With DFT-r2SCAN, we obtain for NaLiZnS2 (P3m1, no. 156) a volume of the conventional unit cell (Z = 1) of 90.94 Å³. With DFT-PBEsol, we obtain for Ag2Cu2Al (I4mm, no. 107) a volume of the unit cell (Z = 2) of 141.3 Å³. Calculations on USeS (Pnma) with DFT-r2SCAN yield a cell volume V (12 atoms) of 267.6 Å³. Calculations on AuZn (P63/mmc, no. 194) with DFT-PBEsol yield a cell volume of 72.26 Å³, a number of formula units Z of 2 and a volume per atom of 18.06 Å³. Calculations on AgReO4 scheelite with PET-MAD-S 1.6 (machine-learned potential) yield a unit cell volume (Z = 4) of 335.3 Å³. With DFT-r2SCAN, we obtain for RhZn2Ga (P63/mmc, no. 194) a cell volume (8 atoms) of 120.9 Å³. With DFT-r2SCAN, we obtain for YAu4Bi (F-43m, no. 216) a unit cell volume of 508.1 Å³ and a number of formula units Z of 4. With DFT-PBE, we obtain for L12 YIn3 a volume of the unit cell of 99.80 Å³, a number of atoms in the cell of 4 and a volume per atom of 24.95 Å³. Calculations on CaPdAlSi2 (I-4m2) with DFT-PBEsol yield a unit cell volume (Z = 2) of 172.2 Å³ and a volume per atom of 17.22 Å³. Calculations on InGaAl2Sb4 (Cm, no. 8) with MACE-MPA-0 (machine-learned potential) yield a unit-cell volume of 500.8 Å³ and a number of formula units Z of 2. Calculations on Ba3ZrHf2O9 (P4/mmm) with DFT-r2SCAN yield a unit-cell volume (Z = 1) of 220.1 Å³ and a volume per atom of 14.67 Å³. Calculations on ZrNi8 (I4/mmm, no. 139) with DFT-PBEsol yield a cell volume V (Z = 2) of 204.6 Å³. With DFT-r2SCAN, we obtain for Pt2Ni5Ga2 (C2/m, no. 12) a unit-cell volume (18 atoms) of 220.4 Å³. Calculations on Fe2MoAl (Fm-3m, no. 225) with DFT-r2SCAN yield a unit cell volume of 207.2 Å³ and a number of atoms in the cell of 16. With PET-MAD-S 1.6 (machine-learned potential), we obtain for In2GaTe3 (P-3m1, no. 164) a unit cell volume of 171.7 Å³, a number of atoms in the cell of 6 and a volume per atom of 28.61 Å³. With DFT-HSE06, we obtain for SrTa2O6 (P-31m, no. 162) a volume of the conventional unit cell of 130.6 Å³ and a number of atoms in the cell of 9.